First-principles data

compound & space group & method & volume-normalized absorption cross section of a small nanosphere in water (400–700 nm) [μm²/μm³] & volume-normalized absorption cross section of a small nanosphere in water (700–1350 nm) [μm²/μm³] \\
\hline
Mg4Ag15Ga & P4/mmm & r²SCAN & 28 & 0.70 \\
BaRhAl$_4$Si$_2$ & P4/mmm & r²SCAN & 13 & 5.4 \\
Zr$_4$Ru$_3$Zn & Pmmm & r²SCAN & 12 & 3.4 \\
NdCr$_2$Si$_2$ & I4/mmm & r²SCAN & 12 & 5.4 \\
Hf$_2$MoC$_3$ & P-3m1 & r²SCAN & 15 & 4.7 \\
CaMgAg$_4$ & P6/mmm & r²SCAN & 44 & 2.3 \\
Ca3Ni6SiB2 & R-3m & r²SCAN & 24 & 5.9 \\
LiVTe$_2$ & C2/m & r²SCAN & 9.9 & 4.9 \\
MgMn2Ga2 & P4/mbm & r²SCAN & 18 & 3.8 \\
Ba$_2$ZnIn$_3$Ga$_4$ & P-4m2 & r²SCAN & 12 & 5.5 \\
Ca$_4$Ge$_5$Si$_2$ & P2/m & r²SCAN & 13 & 8.7 \\
ZrWMo$_{14}$ & Cmmm & r²SCAN & 9.4 & 4.0 \\
Nb2Mo & I4/mmm & r²SCAN & 11 & 3.9 \\
Nb$_2$NiCu & P4/mmm & r²SCAN & 15 & 3.8 \\
Hf$_5$AlPb$_2$ & I4/mcm & r²SCAN & 15 & 5.9 \\
tetragonal Ru2ErSi2 & #139 & r²SCAN & 18 & 8.3 \\
Ba$_2$Ga$_2$As$_2$P & C2/m & r2SCAN+rVV10 & 11 & 5.2 \\
Nd3S4 & I-43d & r²SCAN & 5.7 & 12 \\
Zr4PdC2 & Cmcm & r²SCAN & 17 & 6.4 \\
CaIrInGa & Cmc2$_1$ & r²SCAN & 21 & 5.5 \\
CaY$_2$Ag$_6$ & P6/mmm & r²SCAN & 38 & 4.2 \\
DyNiGe & Pnma & r²SCAN & 15 & 7.1 \\
YRu4Sn6 & I-42m & r²SCAN & 9.3 & 3.7 \\